Simulation summary

r2SCAN gives HfAgSn2 [P4/mmm] a net magnetic moment of 0.00 μB per formula unit.